formula; space group; method; volume of the unit cell [Å³]; number of atoms in the cell
stannite Cu2CdGeSe4; I-42m; r2SCAN; 369.5; 16